DFT results

Crystal  Space group  Functional  V_zz(Rb) [×10²¹ V/m²]  Asymmetry parameter η of the Rb EFG tensor  Rb NQCC (absolute value) [MHz]  Highest NQR transition frequency for Rb [MHz]  V_zz(Tl) [×10²¹ V/m²]  Asymmetry parameter η of the Tl EFG tensor
Br6 Rb1 Rh1 Tl2  P2₁/c  r²SCAN+rVV10  3.16  0.76  10.2  5.56  3.40  0.61